Computed values

r²SCAN predicts that In$_{3}$Sc$_{2}$Os [P4/mmm, no. 123] has a volume of the unit cell (6 atoms) of 132.9 Å³ and a volume per atom of 22.14 Å³.
r²SCAN predicts that NbVAs [Pnma, no. 62] has a volume of the unit cell of 182.0 Å³, a number of atoms in the cell of 12 and a volume per atom of 15.17 Å³.